Computed values

orthorhombic IrSiAs (space group Pmn21) was studied in DFT-r2SCAN, where its cell volume V equals 97.68 Å³ and its number of atoms in the cell equals 6.
Within DFT-r2SCAN, hexagonal RbNa3Hg2 (space group P6/mmm) is found to have a cell volume V of 206.3 Å³ and a number of formula units Z of 1.